Computed values

MACE-MPA-0 (machine-learned potential) gives ordered AuIn1.25Ga0.75 (space group P-43m) a volume of the conventional unit cell of 278.7 Å³, a number of atoms in the cell of 12 and a volume per atom of 23.22 Å³.
r2SCAN+rVV10 gives C16H8S4Se4 (space group P-1) a volume of the conventional unit cell (32 atoms) of 466.9 Å³.
optPBE-vdW predicts that Rb2PbO3 (space group Cmc21) has a volume of the conventional unit cell of 509.0 Å³ and a number of atoms in the cell of 24.
SevenNet-0 (machine-learned potential) gives Ni2Cu2N (space group P4/mmm) a volume of the conventional unit cell (5 atoms) of 53.35 Å³ and a volume per atom of 10.67 Å³.